Computed values

ZrOsCoGa (F-43m)
functional: r2SCAN
bulk modulus: 208 GPa

orthorhombic LiBa3Ti5Ta3O21 (Cmc21)
functional: LDA
bulk modulus: 162 GPa

Zn2AlPN4 (I-4)
functional: r2SCAN
bulk modulus: 204 GPa

monoclinic ZrSbSe4 (C2/m)
functional: r2SCAN+rVV10
bulk modulus: 32 GPa